Computed values

CoFePtNi₉ in P4mm, no. 99; DFT-PBE (remark: another spin order may be lower); net magnetic moment per f.u. 10.31 μB
CsLuMgO₃ in Cmcm, no. 63; r2SCAN+rVV10; total magnetic moment per formula unit 0.00 μB
Li₃ScBr₄Cl₂ in C2, no. 5; DFT-r2SCAN; net moment 0.00 μB/formula unit
MnFe₃In₃GaO₁₂ in C2/c, no. 15; r2SCAN+U; magnetic moment 1.0 μB per formula unit